First-principles data

Crystal & Symmetry & Method & Vibrational entropy (50 K) [J/(mol K)] & Vibrational entropy (100 K) [J/(mol K)] & Vibrational entropy (200 K) [J/(mol K)] & Vibrational entropy (298 K) [J/(mol K)] & Vibrational entropy (600 K) [J/(mol K)] & Vibrational entropy (1000 K) [J/(mol K)] \\
\hline
Mg$_{6}$CdZnO$_{8}$ & #123 & r2SCAN meta-GGA & 6 & 45 & 166 & 278 & 523 & 720 \\
SnGe2As3 & C2/m & r2SCAN+rVV10 & 29.4 & 78.6 & 158.4 & 212.4 & 313.8 & 389.4 \\
K$_{2}$NaAlAs$_{2}$ & #72 & r2SCAN+rVV10 & 24.6 & 77.4 & 159.6 & 214.2 & 316.2 & 391.8 \\
CuMg$_{2}$GaS$_{4}$ & #121 & r2SCAN meta-GGA & 20.8 & 67.2 & 154.4 & 220.8 & 351.2 & 451.2 \\
BiInSe$_{3}$ & #160 & r2SCAN+rVV10 & 39.5 & 95.5 & 171.0 & 219.0 & 304.5 & 368.0 \\
SrMg$_{14}$VO$_{16}$ & #47 & r2SCAN+U & 10 & 74 & 298 & 515 & 998 & 1389 \\
Zr$_{3}$N$_{2}$ & #71 & r2SCAN meta-GGA & 5.0 & 25.5 & 70.5 & 108.0 & 186.0 & 247.5 \\
TmBi$_{2}$O$_{4}$Br & #123 & r2SCAN meta-GGA & 28.8 & 80.0 & 164.8 & 228.0 & 356.0 & 455.2 \\
MnGaAlO$_{4}$ & #63 & r2SCAN+U & 5.6 & 26.6 & 77.0 & 121.8 & 223.3 & 308.0 \\
Sr$_{6}$FeIr$_{2}$O$_{12}$ & #12 & r2SCAN+U & 38 & 145 & 355 & 517 & 846 & 1107 \\
Ba2SrSc2O6 & I4/mmm & r2SCAN meta-GGA & 22 & 79 & 188 & 274 & 448 & 584 \\
InPSe₂S₂ & P1 & r2SCAN+rVV10 & 31.2 & 76.8 & 148.2 & 198.6 & 296.4 & 371.4 \\
SrCu2O3 & Cmmm & r2SCAN meta-GGA & 9.6 & 37.8 & 95.4 & 141.6 & 235.8 & 310.2 \\
InAsSe & Pnma & r2SCAN+rVV10 & 20.4 & 49.5 & 92.4 & 120.3 & 171.3 & 209.4 \\
Ba$_{2}$AgPtO$_{6}$ & #87 & r2SCAN meta-GGA & 33 & 95 & 202 & 283 & 443 & 567 \\
nickel germanide (NiGe) & #194 & r2SCAN meta-GGA & 5.8 & 20.2 & 45.8 & 63.8 & 97.4 & 122.6 \\